{"formula": "rubidium pentasulfide (Rb2S5)", "sg": "#19", "case": "(0 0 1) facet, terminated by S over RbS, from the bulk band edges", "xc": "r2SCAN+rVV10", "surface electron affinity [eV]": 2.8}